1T'-TaTe2 [C2/m] was studied in r2SCAN+rVV10, where its volume of the conventional unit cell (Z = 6) equals 480.6 Å³.
orthorhombic MgGeN$_2$ [Pna2$_1$, #33] was studied in PBEsol, where its volume of the conventional unit cell (16 atoms) equals 188.4 Å³.
cubic K$_2$SnCl$_6$ [Fm$\bar{3}$m, #225] was studied in PET-OMat-S (machine-learned potential), where its volume of the conventional unit cell (36 atoms) equals 1079 Å³ and its volume per atom equals 29.98 Å³.
Within r²SCAN, Ba$_2$RhH$_5$ [Pmn2$_1$, #31] is found to have a volume of the conventional unit cell of 261.1 Å³, a number of formula units Z of 2 and a volume per atom of 16.32 Å³.
Within GFN1-xTB (tight binding), In$_5$AlP$_6$ [P$\bar{4}$m2, #115] is found to have a volume of the conventional unit cell of 307.1 Å³ and a number of atoms in the cell of 12.
Within PBEsol, GaGeSb [P$\bar{3}$m1, #164] is found to have a volume of the conventional unit cell (6 atoms) of 160.7 Å³.
BaIr2B2 [Fddd] was studied in LDA, where its volume of the conventional unit cell equals 623.3 Å³ and its number of atoms in the cell equals 40.
Within optB88-vdW, Ta$_2$PtPd [Cmmm, #65] is found to have a volume of the conventional unit cell (Z = 2) of 130.9 Å³.
Ba2Rh [P63mc] was studied in HSE06, where its volume of the conventional unit cell (6 atoms) equals 263.4 Å³.
NiSO$_4$·H$_2$O [C2/c, #15] was studied in PBEsol, where its volume of the conventional unit cell (Z = 4) equals 337.7 Å³.
LaTaON2 [P1] was studied in r²SCAN, where its volume of the conventional unit cell equals 532.4 Å³, its number of formula units Z equals 8 and its volume per atom equals 13.31 Å³.
Within r²SCAN, TlAsTe$_2$ [R3m, #160] is found to have a volume of the conventional unit cell (hexagonal axes, Z = 3) of 375.2 Å³.
Fe$_{11}$O$_{16}$ [Pm, #6] was studied in r2SCAN+U, where its volume of the conventional unit cell (Z = 1) equals 299.4 Å³ and its volume per atom equals 11.09 Å³.
Sc4LiCu2Zn [R-3m] was studied in LDA, where its volume of the conventional unit cell (hexagonal axes, 24 atoms) equals 397.6 Å³ and its volume per atom equals 16.57 Å³.
Within PBE, ScTaO$_4$ [P$\bar{4}$m2, #115] is found to have a volume of the conventional unit cell of 64.74 Å³ and a number of formula units Z of 1.
Cu$_7$Sn [Fm$\bar{3}$m, #225] was studied in rSCAN, where its volume of the conventional unit cell equals 408.7 Å³ and its number of atoms in the cell equals 32.